| Crystal | Symmetry | Theory | Result |
|---|---|---|---|
| Zn4HfSiO8 | I-4 | PBEsol | unit cell volume (28 atoms) 347.8 Å³ |
| LaPtNi2Pd2 | Cmmm | HSE06 | unit cell volume 201.4 Å³; number of formula units Z 2 |
| PmP2O6Br | P21/c | r2SCAN+rVV10 | unit cell volume 644.4 Å³; number of formula units Z 4; volume per atom 16.11 Å³ |
| Sr(ClO4)2 | Fddd | r2SCAN+rVV10 | unit cell volume (Z = 8) 1086 Å³ |